Computed values

monoclinic C2 Er2 Lu1 (space group #12) was studied in r2SCAN, where its conventional cell volume equals 382.2 Å³, its number of formula units Z equals 4 and its volume per atom equals 19.11 Å³.